Simulation summary

BaAgIn [Pnma] by r²SCAN -> density of electronic states at εF 0.31 per eV per atom
ZnGa12Al7 [R-3] by r²SCAN -> density of electronic states at εF 0.36 per eV per atom
Ti4Fe5Zn [P4/mmm] by r²SCAN -> density of electronic states at εF 0.51 per eV per atom
FeNiPt [Amm2] by r²SCAN -> density of electronic states at εF 0.59 per eV per atom
BaPt4Au8 [I4/mmm] by r²SCAN -> density of electronic states at εF 0.46 per eV per atom
WFe14Si [Cmmm] by r²SCAN -> density of electronic states at εF 0.58 per eV per atom
Ba2NiRhSi2 [P-4m2] by r2SCAN+rVV10 -> density of electronic states at εF 0.47 per eV per atom
Ni2Zn3Ge [Fd-3m] by r²SCAN -> density of electronic states at εF 0.32 per eV per atom
LaAu2Al4Ge [P4/nmm] by r²SCAN -> density of electronic states at εF 0.19 per eV per atom
Sc2W3Ge4 [P21/c] by r²SCAN -> density of electronic states at εF 0.34 per eV per atom
Sr2Pd5Si4 [Cmce] by r²SCAN -> density of electronic states at εF 0.37 per eV per atom
Y8PtCu2 [C2/m] by r²SCAN -> density of electronic states at εF 0.75 per eV per atom
Fe4Pt5 [I4/mmm] by r²SCAN -> density of electronic states at εF 0.77 per eV per atom
MoMn2Pd9 [P4/mmm] by r²SCAN -> density of electronic states at εF 0.60 per eV per atom
Pd8InGe2 [Immm] by r²SCAN -> density of electronic states at εF 0.31 per eV per atom
Co6Ni8Pt [R-3] by r²SCAN -> density of electronic states at εF 1.02 per eV per atom
ordered Mg0.5Zn4.5Cu [P6/mmm] by r²SCAN -> density of electronic states at εF 0.23 per eV per atom
CuAu6 [P4/mmm] by r²SCAN -> density of electronic states at εF 0.23 per eV per atom
Ba2Pt4Sn3Bi [P-4m2] by r²SCAN -> density of electronic states at εF 0.53 per eV per atom
Nb3MnRh4 [Pmma] by r²SCAN -> density of electronic states at εF 0.67 per eV per atom
La2YBi2 [P4/mbm] by r2SCAN+rVV10 -> density of electronic states at εF 0.62 per eV per atom
CrIrPt2 [P4mm] by r²SCAN -> density of electronic states at εF 0.76 per eV per atom
Zr5CoRu4 [P4/mmm] by r²SCAN -> density of electronic states at εF 0.35 per eV per atom
Sc4NiRh2Ga [R-3m] by r²SCAN -> density of electronic states at εF 0.53 per eV per atom